Calculated properties

Compound	Space group	Method	Mean static relative permittivity ε_s	Average polar optical phonon energy ħω_po [meV]	Average phonon energy ⟨ħω⟩ [meV]
CuInGa4Se8	P-42m, #111	DFT (r2SCAN)	11.1	27	19
B20 ruthenium monosilicide	-	DFT (r2SCAN)	49.6	47	34